Computed values

We ran r2SCAN on Cu₃CrTe₃S in R3m and found that its elastic constant (C11) is 64.2 GPa, its elastic constant (C12) is 24.9 GPa, its elastic constant (C13) is 20.7 GPa, its elastic constant (C33) is 50.5 GPa, its elastic constant (C44) is 14.8 GPa and its elastic constant (C14) is -0.3 GPa.
When MgZnCo₄S₈ in F-43m is calculated with r2SCAN, the elastic constant (C11) is 162 GPa, the elastic constant (C12) is 85.8 GPa and the elastic constant (C44) is 66.2 GPa.